According to r2SCAN, cubic AlF6In2Na [Fm-3m, no. 225] has a magnetic moment per formula unit of 0.00 μB.
According to r2SCAN, tetragonal Ba4O6Ti [I4/mmm, no. 139] has a net moment of 0.00 μB per formula unit.